DFT results

formula  symmetry  method  interband ε2 (3 eV)  interband ε2 (5 eV)
intermetallic BaMgZn$_2$Ga$_2$  No. 164  r²SCAN  13  4.8